Computed values

Co₃Pt₂Pd₃ (P4mm, no. 99) by DFT (PBEsol) -> unit cell volume (Z = 1) 106.0 Å³, volume per atom 13.26 Å³
Mg₂Sc₂Au₄B (I4/mmm, no. 139) by HSE06 hybrid DFT -> cell volume V 320.1 Å³, number of atoms in the cell 18
C40 NbSi2 (P6422) by r2SCAN meta-GGA -> cell volume V (Z = 3) 131.0 Å³
Sc3Sn (P63/mmc) by r2SCAN meta-GGA -> volume of the unit cell (8 atoms) 182.3 Å³